Computed values

| Crystal | Space group | System | Theory | Result |
|---|---|---|---|---|
| tetragonal Pt₆AlIn | P4/mmm, tetragonal | P4/mmm-ordered, unlike-pair fraction 33% | r2SCAN | density of states within about 0.4 eV of the Fermi level 0.606 states/eV per atom; energy relative to the Fm-3m order -23.59 meV/atom |
| tetragonal LuNi₂Si₃ | I4/mmm, tetragonal | - | WC | density of states within about 0.4 eV of the Fermi level 0.470 states/eV per atom |